Calculations on Ca3(PO4)2 (R-3m) with AFQMC on cohesion (with the RPA's size correction) yield a cohesive energy by AFQMC of 5.79 eV per atom and a share of the cohesive energy that comes from correlation of 33 %. When Ca3(PO4)2 (phase not stated) is measured, the cohesive energy is 7278 kJ/mol (298.15 K, enthalpy of atomisation at 298 K).
With AFQMC on cohesion (with the RPA's size correction), we obtain for Y2Zr2O7 (P1) a cohesive energy by AFQMC of 7.47 eV per atom and a share of the cohesive energy that comes from correlation of 30 %.
Calculations on TlCu₃ZnS₃ (Pmm2, no. 25) with AFQMC on cohesion (with the RPA's size correction) yield a cohesive energy by AFQMC of 3.38 eV per atom and a share of the cohesive energy that comes from correlation of 52 %.